With r2SCAN+rVV10, we obtain for cubic Ir (100)/rhombohedral B6P (10-11), fit 3 a shortest interfacial contact distance of 2.17 angstrom and an interface dipole of -0.203 eV.

Calculations on monoclinic Ag6ZnAl3 (space group P21/m, No. 11) with DFT (r2SCAN) yield a mean Bader charge on silver atoms of -0.48 e, a mean Bader charge on zinc atoms of 0.21 e and a mean Bader charge on aluminum atoms of 0.88 e.

With DFT (r2SCAN), we obtain for a (401)-oriented surface of monoclinic YBC (space group C2/m, No. 12) an E_surf of 1.72 J/m2.

With HSE06+BSE, we obtain for SrZrF6 (space group Cmme) an Eb^exc of the direct-exciton ground state of 2.370 eV, an energy of the first bright exciton of 6.766 eV and a real part of the complex refractive index at 589 nm with excitonic effects of 1.620.

With r2SCAN+rVV10, we obtain for monoclinic BaGeSe3 (space group C2/m, No. 12) a magnitude of CQ(Ge) of 27.1 MHz and a highest NQR transition frequency for Ge of 4.17 MHz.

With DFT (r2SCAN), we obtain for a (4-21)-oriented surface of triclinic In14AlSb3As12 (space group P1, No. 1) an E_surf of 0.55 J/m2.

With r2SCAN+rVV10 shifted to the HSE06 gap, we obtain for monoclinic Na6Ge2Se7 (space group C2/c, No. 15) a refractive index extrapolated to infinite wavelength of 2.21, a high-frequency relative permittivity of 4.89, a refractive index at 589 nm of 2.36, an optical birefringence (λ → ∞) of 0.052, a refractive-index anisotropy at 589 nm of 0.077 and a threshold energy for direct absorption of 1 per micrometer of 2.81 eV.

With DFT (r2SCAN), we obtain for monoclinic YMg3Ni (space group P21/m, No. 11) a main component Vzz of the EFG tensor at Y of 4.03 ×10²¹ V/m², an asymmetry parameter η of the Y EFG tensor of 0.09, a main component Vzz of the EFG tensor at Ni of 5.47 ×10²¹ V/m², an asymmetry parameter η of the Ni EFG tensor of 0.34, a magnitude of CQ(Ni) of 21.4 MHz and a highest NQR transition frequency for Ni of 10.9 MHz.

Calculations on SrTl2 (space group P63/mmc) with DFT (r2SCAN) yield a magnetization M of 0.00 μB/atom.

With PBEsol+SOC, we obtain for tetragonal Sr2FeAsO6 (space group I4/m, No. 87) (AFM, alternating (001) planes) a magnetization M of 0.00 μB/atom.

With DFT (r2SCAN), we obtain for a (10-14)-oriented surface of rhombohedral CuNO3 (space group R-3c, No. 167) an E_surf of 0.22 J/m2.

With DFT-PBEsol, we obtain for MgAg2SnTe4 (space group Ama2) a volume of 32.7 Å³ per atom.

With PBEsol+DMFT, we obtain for Mg2CoSn (space group P63/mmc) (+2% uniaxial strain along [11-20]) a largest paramagnetic-state d-shell local moment at long times of 0.213 μB, a highest instantaneous on-site magnetic moment of the d electrons of 1.322 μB and a quasiparticle mass enhancement 1/Z of 1.381.

With DFT (r2SCAN), we obtain for hexagonal Sc3PdAu2In3 (space group P-62m, No. 189) an optical absorption per unit volume of a small spherical particle in water between 400 and 700 nm of 14 μm²/μm³ and an optical absorption per unit volume of a small spherical particle in water between 700 and 1350 nm of 4.3 μm²/μm³.

Calculations on Heusler Ni2NbSn with r2SCAN+D4 yield a P-wave velocity of 5.21 km s⁻¹, a transverse sound velocity vt of 2.26 km s⁻¹ and a Debye temperature of 303 K. In experiments on Ni2NbSn (Fm-3m), the Debye temperature is 206 K (Heusler).

Calculations on Mn2Cu4InSn (space group R-3m) with DFT (r2SCAN) yield a width of the energy range where the principal components of Re ε differ in sign of 0.00 eV and an absorptive part ε2 of the interband dielectric function averaged from 800 to 2500 nm of 12.